Computed values

According to r2SCAN+rVV10 with HSE06 band edges, Sn on In's site in In2Te3 (space group I41md) (in the growth that favours it most) has a defect formation energy at the valence band maximum (q = +1) of -0.10 eV, a defect formation energy at the valence band maximum (q = 0) of 0.76 eV and a defect formation energy at the valence band maximum (q = -1) of 1.81 eV.
According to r2SCAN with HSE06 band edges, a vanadium monovacancy (v_V) in sulvanite (Cu3VS4) (growth conditions giving the lowest defect formation energy) has a defect formation energy at the valence band maximum (q = -2) of 4.82 eV and a defect formation energy at the valence band maximum (q = -3) of 7.42 eV.
According to r2SCAN with HSE06 band edges, a Zr monovacancy (V_Zr) in ordered PbZr0.75Ti0.25O3 (space group P1) (Wyck. 1a, frac. coords. 0.14 0.69 0.37, most defect-favoring growth limit) has a defect formation energy at the valence band maximum (q = +1) of 3.80 eV, a defect formation energy at the valence band maximum (q = 0) of 4.67 eV, a defect formation energy at the valence band maximum (q = -1) of 5.37 eV and a defect formation energy at the valence band maximum (q = -4) of 7.88 eV.
According to r2SCAN with HSE06 band edges, Eu on the Hg site (Eu_Hg) in HgBeS2 (space group Pna21) (growth conditions giving the lowest defect formation energy) has a defect formation energy at the valence band maximum (q = +1) of 0.12 eV and a defect formation energy at the valence band maximum (q = 0) of 1.01 eV.
At the r2SCAN with HSE06 band edges level, Tm on the Sm site (Tm_Sm) in CsSm(CO3)2 (space group C2/c) (growth conditions giving the lowest defect formation energy) shows a defect formation energy at the valence band maximum (q = +1) of -0.96 eV.
According to r2SCAN with HSE06 band edges, a Ca monovacancy (V_Ca) in CaAgP (space group P-62m) (growth conditions giving the lowest defect formation energy) has a defect formation energy at the valence band maximum (q = 0) of 1.12 eV, a defect formation energy at the valence band maximum (q = -1) of 1.14 eV and a defect formation energy at the valence band maximum (q = -2) of 1.23 eV.
According to r2SCAN with HSE06 band edges, Mg on the Al site (Mg_Al) in kappa-Al2O3 (Wyck. 4a, frac. coords. 0.18 0.66 0.01, most defect-favoring growth limit) (remark: further charges may be stable) has a defect formation energy at the valence band maximum (q = 0) of 1.42 eV and a defect formation energy at the valence band maximum (q = -1) of 3.37 eV.
At the r2SCAN+rVV10 with HSE06 band edges level, a Be monovacancy (V_Be) in Cd3BeTe4 (space group P-43m) (growth conditions giving the lowest defect formation energy) (remark: further charges may be stable) shows a defect formation energy at the valence band maximum (q = +4) of 2.49 eV, a defect formation energy at the valence band maximum (q = +3) of 1.86 eV, a defect formation energy at the valence band maximum (q = +2) of 1.65 eV, a defect formation energy at the valence band maximum (q = +1) of 2.06 eV, a defect formation energy at the valence band maximum (q = 0) of 1.87 eV and a defect formation energy at the valence band maximum (q = -1) of 1.92 eV.
At the r2SCAN+rVV10 with HSE06 band edges level, interstitial H in Cd3Se2S (space group Cc) (in the growth that favours it most) (remark: further charges may be stable) shows a defect formation energy at the valence band maximum (q = +1) of 0.45 eV and a defect formation energy at the valence band maximum (q = -1) of 3.77 eV.
According to r2SCAN with HSE06 band edges, P on the N site (P_N) in MoN2 (space group P63/mmc) (atomic chemical potentials pinned by the products of host decomposition) has a defect formation energy at the valence band maximum (q = 0) of 2.76 eV.
According to r2SCAN+rVV10 with HSE06 band edges, a Se monovacancy (V_Se) in beta-SnSe (growth conditions giving the lowest defect formation energy) (remark: further charges may be stable; By its imaginary polar vibration the perfect crystal would distort at 0 K, and these numbers are for the undistorted form) has a defect formation energy at the valence band maximum (q = +2) of 0.79 eV, a defect formation energy at the valence band maximum (q = +1) of 1.26 eV and a defect formation energy at the valence band maximum (q = 0) of 1.31 eV.
At the r2SCAN with HSE06 band edges level, an O self-interstitial (O_i) in CeHf3O8 (space group P-1) (growth conditions giving the lowest defect formation energy) shows a defect formation energy at the valence band maximum (q = 0) of 2.27 eV, a defect formation energy at the valence band maximum (q = -1) of 4.85 eV and a defect formation energy at the valence band maximum (q = -2) of 6.53 eV.
At the r2SCAN+rVV10 with HSE06 band edges level, a Se self-interstitial (Se_i) in B1 CaSe (growth conditions giving the lowest defect formation energy) shows a defect formation energy at the valence band maximum (q = +2) of 2.05 eV, a defect formation energy at the valence band maximum (q = +1) of 1.90 eV, a defect formation energy at the valence band maximum (q = 0) of 2.21 eV, a defect formation energy at the valence band maximum (q = -1) of 5.67 eV and a defect formation energy at the valence band maximum (q = -2) of 8.55 eV.
According to r2SCAN with HSE06 band edges, vanadium on the W site in RbLaW2O8 (space group C2/m) (4i site at (0.3, 0, 0.07), under the growth conditions most favorable for the defect) has a defect formation energy at the valence band maximum (q = +2) of -0.85 eV, a defect formation energy at the valence band maximum (q = 0) of 2.10 eV, a defect formation energy at the valence band maximum (q = -1) of 3.24 eV and a defect formation energy at the valence band maximum (q = -2) of 7.74 eV.
At the r2SCAN with HSE06 band edges level, P on the Al site (P_Al) in Al7BN8 (space group Cm) (4b lattice site, (x, y, z) = (0.26, 0.25, 0.51), growth limit where this defect forms most easily) (remark: further charges may be stable) shows a defect formation energy at the valence band maximum (q = +2) of -5.38 eV and a defect formation energy at the valence band maximum (q = -2) of 11.78 eV.
According to r2SCAN+rVV10 with HSE06 band edges, Mg vacancy in AgMg2InSe4 (space group I-42m) (in the growth that favours it most) (remark: further charges may be stable) has a defect formation energy at the valence band maximum (q = +4) of 2.66 eV, a defect formation energy at the valence band maximum (q = +3) of 1.98 eV, a defect formation energy at the valence band maximum (q = +2) of 1.68 eV, a defect formation energy at the valence band maximum (q = +1) of 2.22 eV, a defect formation energy at the valence band maximum (q = -1) of 2.68 eV and a defect formation energy at the valence band maximum (q = -2) of 3.96 eV.
According to r2SCAN with HSE06 band edges, Dy on La's site in monoclinic LaTaO4 (space group P21/c) (in the growth that favours it most) (remark: further charges may be stable) has a defect formation energy at the valence band maximum (q = 0) of 0.48 eV.
At the r2SCAN with HSE06 band edges level, an Al monovacancy (V_Al) in ordered Sc0.5Al0.5N (space group Pmc21) (growth conditions giving the lowest defect formation energy) shows a defect formation energy at the valence band maximum (q = +3) of 2.54 eV, a defect formation energy at the valence band maximum (q = +2) of 3.59 eV, a defect formation energy at the valence band maximum (q = +1) of 4.44 eV, a defect formation energy at the valence band maximum (q = 0) of 5.86 eV, a defect formation energy at the valence band maximum (q = -2) of 9.34 eV and a defect formation energy at the valence band maximum (q = -3) of 11.32 eV.
According to r2SCAN+rVV10 with HSE06 band edges, a Br monovacancy (V_Br) in C6H7BrO3 (space group P212121) (atomic chemical potentials pinned by the products of host decomposition) has a defect formation energy at the valence band maximum (q = +1) of 0.85 eV, a defect formation energy at the valence band maximum (q = 0) of 1.65 eV and a defect formation energy at the valence band maximum (q = -1) of 5.60 eV.
At the r2SCAN with HSE06 band edges level, Cl on O's site in YVO4 (space group Cmcm) (site 8f at 0 0.26 0.06, in the growth that favours it most) (remark: further charges may be stable) shows a defect formation energy at the valence band maximum (q = +1) of -2.06 eV and a defect formation energy at the valence band maximum (q = 0) of 1.32 eV.
According to r2SCAN+rVV10 with HSE06 band edges, interstitial Sb in InAl3Sb4 (space group P-43m) (in the growth that favours it most) has a defect formation energy at the valence band maximum (q = +3) of 2.40 eV, a defect formation energy at the valence band maximum (q = +2) of 2.60 eV, a defect formation energy at the valence band maximum (q = +1) of 2.38 eV, a defect formation energy at the valence band maximum (q = 0) of 3.16 eV, a defect formation energy at the valence band maximum (q = -1) of 4.07 eV and a defect formation energy at the valence band maximum (q = -2) of 6.49 eV.
At the r2SCAN with HSE06 band edges level, N on the Te site (N_Te) in ordered BeTe0.5Se0.5 (space group I-42d) (growth conditions giving the lowest defect formation energy) shows a defect formation energy at the valence band maximum (q = 0) of 3.07 eV and a defect formation energy at the valence band maximum (q = -1) of 3.17 eV.
According to r2SCAN+rVV10 with HSE06 band edges, F on the Se site (F_Se) in AsSe2 (space group C2) (4c site (0.17, 0.79, 0.85), most favorable growth conditions for this defect) (remark: further charges may be stable) has a defect formation energy at the valence band maximum (q = +1) of 0.22 eV, a defect formation energy at the valence band maximum (q = 0) of 1.22 eV and a defect formation energy at the valence band maximum (q = -1) of 2.23 eV.
According to r2SCAN with HSE06 band edges, a Co interstitial (Co_i) in Ge (growth conditions giving the lowest defect formation energy) has a defect formation energy at the valence band maximum (q = +1) of 2.06 eV and a defect formation energy at the valence band maximum (q = -1) of 3.57 eV.